Calculated properties

We ran r2SCAN+U+rVV10 on monoclinic (H<sub>3</sub>O)Cr(H<sub>5</sub>O<sub>2</sub>)F<sub>5</sub>·2H<sub>2</sub>O (space group No. 7) and found that its volume of the unit cell (46 atoms) is 384.1 Å³.